First-principles data

According to r²SCAN, Nb2Cr4Ge3C3 (C2/c) has a distance between the nearest chromium and carbon atoms of 2.03 Å, a distance between the nearest niobium and carbon atoms of 2.16 Å and a distance between the nearest chromium and germanium atoms of 2.60 Å. According to r²SCAN, Mg2CoZn (Imm2) has a distance between the nearest cobalt and zinc atoms of 2.47 Å and a distance between the nearest magnesium and cobalt atoms of 2.72 Å.